Simulation summary

* Ca3Mg6SbP2As3 (space group P31m): HSE06 unit-cell volume 353.2 Å³, number of atoms in the cell 15
* MgZnO2 (space group Pmn21): r²SCAN+rVV10 unit-cell volume 93.95 Å³, number of formula units Z 2
* triclinic NaO5V4 (space group P1): r²SCAN+U unit-cell volume 207.2 Å³, number of atoms in the cell 20
* TaPd (space group P4/nmm): GGA-PBEsol unit-cell volume 64.44 Å³, number of atoms in the cell 4, volume per atom 16.11 Å³
* hexagonal NW (space group P63mc): optB86b-vdW unit-cell volume (Z = 8) 162.9 Å³, volume per atom 10.18 Å³
* cubic Br8K6Yb (space group Fm-3m): r²SCAN+rVV10 unit-cell volume (60 atoms) 2194 Å³
* CdGaSbS (space group I212121): r²SCAN unit-cell volume (16 atoms) 434.2 Å³, volume per atom 27.14 Å³
* Pd: GGA-PBE unit-cell volume 61.23 Å³, number of atoms in the cell 4